Calculated properties

| Compound | Space group | Case | Method | Remark | Result | experimental value |
|---|---|---|---|---|---|---|
| Ta2O5–BaO–TiO2–ZrO2 glass (35.1 mol% Ta2O5, 25.7 mol% BaO, 23 mol% TiO2, 16.2 mol% ZrO2) | - | - | r2SCAN+rVV10 | a learned potential made the glass | vibrational entropy S_vib at room temperature 2.55 k_B per atom; E_ZPE 68.4 meV/atom | - |
| wurtzite gallium antimonide (GaSb) | P63mc, no. 186 | - | PET-OMAD-S (machine-learned potential) | - | entropy S at T = 298.15 K 79.06 J/(mol K) | GaSb (F-43m): standard entropy 77.36 J/(mol K) (298 K) |
| CN3Ti4 | R-3m, no. 166 | - | r2SCAN, quasi-harmonic to first order, at constant pressure, with the electrons' part, if any | - | C_p(300 K) from r2SCAN 148.8 J/(mol K) | - |
| L12-ordered Fe3Pt | - | - | PBEsol+DMFT | - | Sommerfeld coefficient 79.04 mJ/(mol K²) | - |
| C4MoTi4 | I4/m, no. 87 | - | r2SCAN | - | energy above the convex hull 66 meV/atom; crystal binding energy relative to isolated atoms 6.90 eV per atom; total density of states (TDOS) at E_F 0.41 per eV per atom; band-structure Sommerfeld coefficient γ_band 8.73 mJ/(mol K²); theoretical density 5.54 g/cm³ | - |
| Al12Ti | Im-3, no. 204 | - | r2SCAN | - | energy above the convex hull 80 meV/atom; crystal binding energy relative to isolated atoms 3.73 eV per atom; total density of states (TDOS) at E_F 0.66 per eV per atom; band-structure Sommerfeld coefficient γ_band 20.4 mJ/(mol K²); theoretical density 2.81 g/cm³ | - |
| Si57C43 glass (ρ = 2.589 g/cm³) | - | - | r2SCAN+rVV10 | a learned potential made the glass | vibrational entropy S_vib at room temperature 1.47 k_B per atom; E_ZPE 91.4 meV/atom | - |
| Ag7Zn2 | P-62m, no. 189 | - | r2SCAN | - | energy above the convex hull 20 meV/atom; crystal binding energy relative to isolated atoms 2.56 eV per atom; total density of states (TDOS) at E_F 0.26 per eV per atom; band-structure Sommerfeld coefficient γ_band 5.40 mJ/(mol K²); theoretical density 9.83 g/cm³ | - |
| AgBa4NiO8 | Cmmm, no. 65 | - | PBEsol+DMFT | - | Sommerfeld coefficient 3.85 mJ/(mol K²) | - |
| AgInSe2 | P3m1 | - | r2SCAN+rVV10 | - | energy above the convex hull 94 meV/atom; crystal binding energy relative to isolated atoms 3.21 eV per atom; total density of states (TDOS) at E_F 0.18 per eV per atom; band-structure Sommerfeld coefficient γ_band 1.72 mJ/(mol K²); theoretical density 5.67 g/cm³ | AgInSe2 (I-42d): cohesive energy 3.122 eV per atom (mass spectrometry); AgInSe2 (chalcopyrite, I-42d): density 5.81 g/cm³ (X-ray) |
| AlBN2 | R3m, no. 160 | - | PET-OMAD-S (machine-learned potential) | - | entropy S at T = 298.15 K 29.920 J/(mol K) | - |
| V3RuRh4 | Amm2 | - | r2SCAN | - | energy above the convex hull 32 meV/atom; crystal binding energy relative to isolated atoms 5.63 eV per atom; total density of states (TDOS) at E_F 0.76 per eV per atom; band-structure Sommerfeld coefficient γ_band 14.40 mJ/(mol K²); theoretical density 10.25 g/cm³ | - |
| CaK2O4Rh | P2/m, no. 10 | - | r2SCAN | - | energy above the convex hull 31 meV/atom; crystal binding energy relative to isolated atoms 4.32 eV per atom; total density of states (TDOS) at E_F 0.34 per eV per atom; band-structure Sommerfeld coefficient γ_band 6.40 mJ/(mol K²); theoretical density 4.25 g/cm³ | - |
| Ca2RhPt2 | Immm | - | r2SCAN | - | energy above the convex hull 48 meV/atom; crystal binding energy relative to isolated atoms 5.01 eV per atom; total density of states (TDOS) at E_F 0.33 per eV per atom; band-structure Sommerfeld coefficient γ_band 3.85 mJ/(mol K²); theoretical density 9.21 g/cm³; E_form (SOC) -0.786 eV per atom | - |
| Ag3Au6Ge | P21/m | - | r2SCAN | - | energy above the convex hull 58 meV/atom; crystal binding energy relative to isolated atoms 3.30 eV per atom; total density of states (TDOS) at E_F 0.30 per eV per atom; band-structure Sommerfeld coefficient γ_band 7.0 mJ/(mol K²); theoretical density 14.97 g/cm³; E_form (SOC) 0.002 eV per atom | - |
| AsCu | P63/mmc, no. 194 | - | r2SCAN | - | energy above the convex hull 62 meV/atom; crystal binding energy relative to isolated atoms 3.33 eV per atom; total density of states (TDOS) at E_F 0.42 per eV per atom; band-structure Sommerfeld coefficient γ_band 1.98 mJ/(mol K²); theoretical density 7.28 g/cm³ | - |
| NdCoSi | P4/nmm | - | r2SCAN+rVV10, harmonic, at constant volume | - | harmonic vibrational heat capacity at 298 K calculated with r2SCAN 66.3 J/(mol K) | - |
| Fe5NbV4 | P4/mmm, no. 123 | - | r2SCAN | - | energy above the convex hull 79 meV/atom; crystal binding energy relative to isolated atoms 4.87 eV per atom; total density of states (TDOS) at E_F 0.77 per eV per atom; band-structure Sommerfeld coefficient γ_band 18.2 mJ/(mol K²); theoretical density 7.33 g/cm³ | - |
| Sc2Ni3Ga5 | Cmc21 | - | r2SCAN | - | energy above the convex hull 50 meV/atom; crystal binding energy relative to isolated atoms 4.20 eV per atom; total density of states (TDOS) at E_F 0.40 per eV per atom; band-structure Sommerfeld coefficient γ_band 9.5 mJ/(mol K²); theoretical density 6.85 g/cm³ | - |
| HfN5Sc5 | C2/m, no. 12 | element: N | r2SCAN, harmonic | - | ω_upper/ω_lower of the lowest phonon gap (r2SCAN, 1 if none) 1.04; ZPVE (r²SCAN) 66.0 meV/atom; lattice vibrational entropy (r2SCAN, T = 298 K) 187 J/(mol K); average vibrational frequency of N (r2SCAN) 477 1/cm; r²SCAN average force constant of nitrogen 192 N/m; one-dimensional root-mean-square displacement of nitrogen at 0 K from r2SCAN 0.0515 Å | - |
| AgNb2 | P4/nmm, no. 129 | - | PBEsol+DMFT | - | Sommerfeld coefficient 5.994 mJ/(mol K²) | - |
| Al7C3N3 | P63mc, no. 186 | - | r2SCAN | - | inverse compressibility at room temperature 175 GPa; constant-pressure heat capacity at room temperature 213 J/(mol K); specific heat capacity at room temperature 0.799 J/(g K); electronic contribution to the heat capacity 1 J/(mol K) | - |
| V2Pt3Zn | P4/mmm | - | PBEsol+DMFT | - | Sommerfeld coefficient 11.694 mJ/(mol K²) | - |
| Fe4Hf5Mn | P4/mmm, no. 123 | - | r2SCAN | - | energy above the convex hull 77 meV/atom; crystal binding energy relative to isolated atoms 5.48 eV per atom; total density of states (TDOS) at E_F 0.55 per eV per atom; band-structure Sommerfeld coefficient γ_band 12.9 mJ/(mol K²); theoretical density 12.31 g/cm³; E_form (SOC) -0.119 eV per atom | - |
| La2BiN | P4/nmm | - | r2SCAN+rVV10 | - | energy above the convex hull 0.0 meV/atom; crystal binding energy relative to isolated atoms 5.47 eV per atom; total density of states (TDOS) at E_F 0.06 per eV per atom; band-structure Sommerfeld coefficient γ_band 0.60 mJ/(mol K²); theoretical density 7.57 g/cm³; E_form (SOC) -1.514 eV per atom | - |
| BeO4Sm2 | Pna21, no. 33 | - | r2SCAN, harmonic, at constant volume | - | harmonic vibrational heat capacity at 298 K calculated with r2SCAN 129.5 J/(mol K) | - |
| Li3AuGa2 | I41/amd | - | r2SCAN | - | energy above the convex hull 0.0 meV/atom; crystal binding energy relative to isolated atoms 2.80 eV per atom; total density of states (TDOS) at E_F 0.25 per eV per atom; band-structure Sommerfeld coefficient γ_band 3.48 mJ/(mol K²); theoretical density 6.74 g/cm³; E_form (SOC) -0.504 eV per atom | - |
| FeGa2Ir4Zn | P4/mmm, no. 123 | - | r2SCAN | - | energy above the convex hull 0.0 meV/atom; crystal binding energy relative to isolated atoms 5.43 eV per atom; total density of states (TDOS) at E_F 0.16 per eV per atom; band-structure Sommerfeld coefficient γ_band 3.12 mJ/(mol K²); theoretical density 15.68 g/cm³; E_form (SOC) -0.369 eV per atom | - |
| CaGa9Sc2 | P4/mmm, no. 123 | - | r2SCAN | - | energy above the convex hull 71 meV/atom; crystal binding energy relative to isolated atoms 3.41 eV per atom; total density of states (TDOS) at E_F 0.43 per eV per atom; band-structure Sommerfeld coefficient γ_band 12.1 mJ/(mol K²); theoretical density 5.89 g/cm³ | - |
| MoN4SrZn2 | Pmn21, no. 31 | - | PET-MAD, harmonic, on a structure that the potential relaxed and DFT didn't | - | upper-to-lower edge frequency ratio of the lowest phonon band gap (machine-learning potential, 1 if no gap) 1.21; vibrational zero-point energy calculated with a machine learning force field 64.8 meV/atom; vibrational contribution to the entropy at T = 298 K (ML potential) 172.8 J/(mol K) | - |
| Ni3Sn2 with 6 of 12 Ni atoms replaced by Pt and 3 of 8 Sn atoms by Sb | - | - | r2SCAN | it fails the test of stability | volume change relative to the constituent elements -13.0 %; formation energy -0.350 eV/atom; energy relative to competing phases 0.089 eV/atom | - |
| AgCu2GaS4 | Fmm2 | - | PBEsol+DMFT | doubtful: the k-mesh, or the interpolation on it, may be too coarse | Sommerfeld coefficient 16.568 mJ/(mol K²) | - |